Computed values

- Zr3Pd2PtAl3 (P-62m): r2SCAN meta-GGA energy above hull 15 meV/atom, cohesive energy 5.54 eV/atom, states at Fermi level 0.30 per eV per atom, unenhanced Sommerfeld coefficient 6.39 mJ/(mol K²), density 7.93 g/cm³, formation energy with spin-orbit coupling -0.899 eV/atom
- Co3CuInBi (P3m1): PBEsol+DMFT electronic heat capacity coefficient γ 34.278 mJ/(mol K²)